Compound, Symmetry, Theory, "κL (Slack, 300 K) [W/mK]"
AlSi3C3N, P3m1, Slack's formula on r²SCAN's elastic constants, 109.4